r2SCAN run on CuGa₃P₂Se₂ (P4̄m2), 300 K finished: median free path (heat carriers) = 170 nm, median speed (heat carriers) = 2.5 km/s, median lifetime (heat carriers) = 49 ps
PBEsol+U run on α-Sr₂VO₄ (I4/mmm) finished: static dielectric constant = 43.2
r2SCAN run on Ba2PtCuBiSb (P-6m2), 1 + 1 superlattice finished: volume = 30.4 Å³/atom
r2SCAN run on Al₈C₃N₄ (R3̄m) finished: rms displacement along one axis at 298 K (Al) = 0.061 Å, rms displacement along one axis at 298 K (C) = 0.061 Å, rms displacement along one axis at 298 K (N) = 0.061 Å
PBEsol run on PbZn₂O₃ (Immm), at the lattice parameters of BaZn₂O₃ finished: elastic Debye temperature = 308.8 K
r2SCAN+rVV10 run on Ba₃Ga₂As₄ (C2/c) finished: hole mass (at 12° from the normal to the ab plane) = 0.17 m_e, hole mass (along b) = 1.2 m_e, hole mass (at 12° from a) = 1.9 m_e
r2SCAN+SOC run on Mg₂LaYZn₄In₂ (C222) finished: formation energy = -0.40 eV/atom
PBEsol run on TiNbC₂ (Pmm2), at the lattice parameters of WNbC₂ (remark: without LO-TO splitting) finished: highest zone-center phonon frequency = 578 cm-1
PBEsol run on ordered Si₀.₁₂₅Ge₀.₈₇₅ (P4̄m2), uniaxial strain ∥ [001]: +3%, transverse dimensions constant finished: theoretical band gap = 0.00 eV
r2SCAN+rVV10 run on RbLiSrCl₄ (P2₁/m) finished: mean electron effective mass = 0.46 m_e
r2SCAN+U run on Li₃BiMnO₆ (C2) finished: distance to the next valence band of its spin = 0.06 eV
HSE06 run on Sn₃Br₄I₂ (P3̄m1), +2% equibiaxial strain in (0001), other strain components zero finished: theoretical smallest direct gap = 2.700 eV